DFT results

r2SCAN predicts that Sr2Y2O5 (space group P21/m) has a volume of the conventional unit cell (Z = 2) of 278.3 Å³.
PBEsol gives SrPbP (space group P-6m2) a volume of the conventional unit cell (3 atoms) of 85.72 Å³.
r2SCAN+rVV10 gives CsNaNbCl6 (space group P-31c) a volume of the conventional unit cell of 601.2 Å³ and a number of atoms in the cell of 18.
r2SCAN+U gives RaGdFe2O5 (space group P4/mmm) a volume of the conventional unit cell (Z = 1) of 119.5 Å³.
MACE-MPA-0 (machine-learned potential) predicts that Pt4Ag2Se3S3 (space group P3m1) has a volume of the conventional unit cell of 243.0 Å³ and a number of atoms in the cell of 12.
PBEsol gives Cu2InSn (space group Pmc21) a volume of the conventional unit cell (Z = 2) of 139.3 Å³.
PET-MAD-S 1.6 (machine-learned potential) predicts that alpha-cristobalite SiO2 (space group P41212) has a volume of the conventional unit cell of 172.4 Å³ and a number of atoms in the cell of 12.
PBEsol gives RhSi (space group C2/m) a volume of the conventional unit cell (8 atoms) of 102.9 Å³ and a volume per atom of 12.87 Å³.